ClHg2P3 in C2/c, monoclinic, V_Cl center, in the growth that favours it most
functional: r²SCAN with HSE06 band edges
formation energy at the VBM for charge state +1: -0.69 eV
formation energy at the VBM for charge state 0: 1.00 eV
formation energy at the VBM for charge state -1: 1.59 eV

Ag2CuMg8 in C2/m, monoclinic
functional: r2SCAN
hyperbolic window width: 0.00 eV
average interband dielectric loss factor ε″ over the 800–2500 nm band: 43

HfTiO4 in P1
functional: r2SCAN
remark: signs depend on the cell's orientation
e31 coefficient: -0.08 C/m²
e32 coefficient: 0.02 C/m²
e33 coefficient: -0.05 C/m²
e34 coefficient: 0.84 C/m²
e35 coefficient: 0.10 C/m²
e36 coefficient: -0.01 C/m²

a-Si:H (73 at.% Si and 27 at.% H, density 2.068 g/cm³)
functional: r²SCAN+rVV10
remark: a learned potential made the glass; this method failed its lab check; its conductivities tend to be low
kAF (T = 600 K): 0.598 W/(m K)

Be2F8TlW in R-3, rhombohedral
functional: r²SCAN+U
spontaneous magnetization: 0.21 T

chalcopyrite MgP2Sn, temperature: 300
functional: PBEsol
κ_lat,c (300 K, BTE, PBEsol): 15.69 W/(m K)

AgBiF6Fr2 in Fm-3m, cubic
functional: r²SCAN shifted to the HSE06 gap
direct absorption edge (α = 10 μm⁻¹): 5.22 eV
coefficient of direct absorption for 589 nm light: 0.00 per μm
ideal solar cell efficiency for a 0.5 μm thick absorber with direct absorption only: 0.0 %

F5K3NpO2 in I41/amd, tetragonal
functional: r²SCAN shifted to the HSE06 gap
no(589 nm): 1.57
index of refraction for c-polarized light (589 nm): 1.50

monolayer WSSe stacked on monolayer TiNBr
functional: r²SCAN+rVV10 with HSE06 band edges
remark: unreliable, as it has next to no gap; this method failed a lab check: barrier for holes
valence band discontinuity ΔEv (positive if higher in TiNBr): -1.38 eV

BaO4Sr in C2/m, monoclinic
functional: PET-MAD-S 1.6 (machine-learned potential)
lowest q = 0 optical phonon frequency ν_opt (minus sign if imaginary): 88.01 1/cm

Y3Ni4Sn2 in C2/m
functional: r2SCAN
DOS(EF): 0.54 per eV per atom

MnGa in R-3m, at 600 K
functional: r2SCAN
cubic force at classical thermal amplitudes (% of harmonic): 26
percent of heat-carrying phonon scattering due to four-phonon processes: 15
100 × κC/(κP + κC): 42

ScRuC2 in P4/nmm
functional: PBEsol
lowest q = 0 optical phonon frequency ν_opt (minus sign if imaginary): 86.43 1/cm

As2GaIn3P2 in Amm2, orthorhombic
functional: PBEsol
lowest q = 0 optical phonon frequency ν_opt (minus sign if imaginary): 43.62 1/cm

Co3NSn in Fd-3m, cubic
functional: r2SCAN
Co 3d orbital occupancy per atom: 7.8
centroid of the occupied Co 3d PDOS (EF = 0): -1.86 eV
Sn 5s orbital occupancy per atom: 1.5
centroid of the occupied Sn 5s PDOS (EF = 0): -7.93 eV
Sn 5p orbital occupancy per atom: 2.7
centroid of the occupied Sn 5p PDOS (EF = 0): -3.51 eV

AgF6FeK in C2, monoclinic, neutral V_F center (site 1 of 3), 27-atom cell, from the pure elements
functional: r²SCAN+rVV10
formation energy: 2.4 eV

GaIr2SnSr in Cmme, orthorhombic, Bi_Sn center, 1 in 6
functional: r²SCAN+SOC
D(E) averaged from about 0.4 eV below to about 0.4 eV above EF: 0.447 states/eV per atom

Al2O6W in P-31m, trigonal, (10-10)-oriented surface, terminated by AlO2 over WO2, from the bulk band edges
functional: r2SCAN
surface ionization energy: 6.2 eV

Cu4In in I4/m, tetragonal
functional: r2SCAN
incompressibility: 132 GPa

CS4Y5 in I4/mmm, tetragonal
functional: r2SCAN
ε′(633 nm): 0.43
imaginary part of the dielectric constant at a wavelength of 633 nm: 5.4

rock-salt ScS in Fm-3m, dilute C solute on S's site
functional: r2SCAN
remark: with a chemical potential of -4.1 eV for the replaced atom
solution energy relative to the elemental solute: -2.24 eV

As2S2Se in R-3m, rhombohedral, CB electrons
functional: r²SCAN + spin-orbit coupling
remark: The undoped crystal's own electrons and holes change the coefficient by 10 μV/K or more up to 10¹⁹ per cm³ at 900 K, and the second set's often at heavier doping and lower temperature too. Those values hang on the gap, and on giving electrons and holes the same relaxation time. r2SCAN usually makes a gap too narrow. HSE06 gives these bands a gap of 1.16 eV
(PF/τ)_max (300 K): 19 ×10¹⁰ W/(m K² s)
(PF/τ)_max (600 K): 61 ×10¹⁰ W/(m K² s)
(PF/τ)_max (900 K): 110 ×10¹⁰ W/(m K² s)

CsF5LaNa in C2/c, monoclinic
functional: HSE06
theoretical smallest direct gap: 8.05 eV
bandgap calculated with spin–orbit coupling (SOC): 8.00 eV

Al3Hf2Ir2NiSc in Amm2, orthorhombic, (011)-oriented surface, terminated by Al over HfNiAl, Al and Ir and, on the other side, terminated by Ir over Sc
functional: r2SCAN
average surface energy of the two slab faces: 2.05 J/m²
average of the principal surface stresses (mean of both faces, tension positive): 0.8 N/m